Simulation summary

Calculations on the La-Cu-Bi compound La$_3$Cu$_3$Bi$_4$ [#220] with HSEsol yield a total spin moment of 0.00 μB per formula unit.

With r2SCAN, we obtain for the Cr-Pd-Au compound CrPd$_{12}$Au$_3$ [#123] a magnetic moment per formula unit of 0.00 μB.

With revPBE+D3, we obtain for calcite-type VBO$_3$ a magnetic moment of 2.0 μB per formula unit.

Calculations on MgCoAsCl [#156] with SCAN (remark: another spin order may be lower) yield a net moment per formula unit of 1.72 μB.

Calculations on Cu2RhCoAl4 [P4/mmm] with RPBE (remark: another spin order may be lower) yield a total magnetic moment of 0.61 μB per formula unit.

Calculations on K2CuXeO6 [C2/m] with r2SCAN yield a total magnetic moment of 0.00 μB/formula unit.

Calculations on the Ac-Cd-Tl compound AcCdTl [#189] with PBE yield a magnetic moment of 0.00 μB per formula unit.

With r2SCAN, we obtain for cubic ScN a total spin moment of 0.00 μB per formula unit.

With r²SCAN+rVV10, we obtain for Sm2Cd3Sn3 [Pmmm] (remark: 4f moments left out) a magnetic moment of 0.00 μB/formula unit.

Calculations on gallium aluminum arsenide (Ga$_4$AlAs$_5$) [#82] with r2SCAN yield a magnetic moment of 0.00 μB/formula unit.

Calculations on RbSbO$_2$ [#15] with r²SCAN+rVV10 yield a net magnetic moment of 0.00 μB/formula unit.

Calculations on iron lead tantalum oxide (FePb$_2$TaO$_6$) [#225] with HSE06 (remark: not the ground state) yield a net moment of 5.0 μB per formula unit.